First-principles data

When Pt$_2$Nd$_2$O$_7$ (Fd$\bar{3}$m, #227) is calculated with r²SCAN, the averaged LO-phonon energy E$_{LO}$ is 40 meV. We ran r²SCAN on LaBiAl2O6 (Imm2) and found that its averaged LO-phonon energy E$_{LO}$ is 59 meV. When La$_2$SeS$_2$ (P$\bar{3}$m1, #164) is calculated with r²SCAN+rVV10 and r²SCAN, the averaged LO-phonon energy E$_{LO}$ is 31 meV. We ran r²SCAN+rVV10 and r²SCAN on SrCa2As2 (P-3m1) and found that its averaged LO-phonon energy E$_{LO}$ is 25 meV.